Formula, Space group, System, Method, Theoretical band gap [eV]
Mg2STe, R3m, +1.5% shear strain between [1-100] and [0001], HISS+SOC, 2.37